Calculated properties

r²SCAN run on Ag3Sb [I4/mmm] finished: cell volume (16 atoms) = 309.8 Å³
r2SCAN+D3(BJ) run on InAlTe3 [R3m] finished: unit cell volume (hexagonal axes, Z = 3) = 435.5 Å³, volume per atom = 29.03 Å³